DFT results

amorphous SiO₂/largely crystalline HfO₂ stack with an Po–Lu oxide layer, 75% Po and 25% Lu | r²SCAN with HSE06's opening (remark: a learned potential made the glass) | calculated slab Eg: 3.686 eV